Simulation summary

formula; space group; case; method; remark; result
Zn₂Ge₂AsP₃; C2; -; r2SCAN; -; "hole Frohlich coupling 0.118; hole polaron binding 5.0 meV; mean longitudinal polar phonon 42 meV"
tetragonal PbTiO₃ (100)/Cu₂CdSnTe₄ (001); -; -; r2SCAN+rVV10 with HSE06 band edges; -; "valence offset (film less substrate) -1.75 eV; conduction offset (film less substrate) 0.60 eV"
Cu₂GeSe₂S; Cmc2₁; -; r2SCAN; -; "elastic constant (C44) 22.8 GPa; elastic constant (C55) 27.8 GPa; elastic constant (C66) 31.4 GPa"
24R-SiC; -; v_Si defect, on the 3a site, fractional coordinates 0, 0, 0.71; r2SCAN with HSE06 band edges; -; "unpaired electrons (charge +2) 0.00; unpaired electrons (charge +1) 1; unpaired electrons (charge -1) 3; unpaired electrons (charge -2) 2"
RhV₃Hf₂; R3̄m; -; rev-vdW-DF2; -; density of states within about 0.4 eV of the Fermi level 0.913 states/eV per atom
NaLuS2; R-3m; -; r2SCAN0; -; energy of formation -2.19 eV/atom
amorphous Si₀.₈₉Zr₀.₁₁Ox; -; -; r2SCAN+rVV10; "a learned potential made the glass; the cells have voids"; density 2.48 g/cm³
Li₃MnVP₂O₈F₂; P1̄; -; r2SCAN+U; -; volume 10.6 Å³/atom
UTeSe; Pnma; (101)-oriented surface, top layer Te, then U; r2SCAN+rVV10; -; tensile surface stress averaged over directions 0.7 N/m
La₄AsTe₂S; P2/m; -; r2SCAN+rVV10; -; states at Fermi level with spin-orbit coupling 0.44 per eV per atom
CdP₂O₆; C2/c; temperature: 300 K; r2SCAN; -; "lattice thermal conductivity in 100 nm grains 0.89 W/(m K); lattice thermal diffusivity 0.49 mm²/s; isochoric heat capacity 1.97 MJ/(m³ K)"
Al₆Au₃Sr₂; P6̄2m; (101̄0)-oriented surface, d_slab = 13.7 Å; PBEsol; -; surface energy 1.05 J/m2
CaSeO₃; P2₁/c; -; r2SCAN; -; "electron Frohlich coupling 3.81; electron polaron binding 222 meV; electron polaron mass 3.9 m_e; hole Frohlich coupling 6.55; mean longitudinal polar phonon 55 meV"
AlNa₂Br₅; Cmcm; -; r2SCAN+rVV10; -; "energy above hull 122 meV/atom; cohesive energy 3.10 eV/atom; density 3.28 g/cm³"
K₂CsSbI₆; R3; -; r2SCAN+rVV10; -; volume 48.9 Å³/atom
Mg2C; Fm-3m; (111) surface, 18.8 Å film; HSE12s; -; theoretical smallest direct gap 1.445 eV